Simulation summary

lithium hexafluoroferrate(III) (Li3FeF6) (Fm-3m, #225) by r2SCAN+U => volume of the conventional unit cell (40 atoms) 449.6 Å³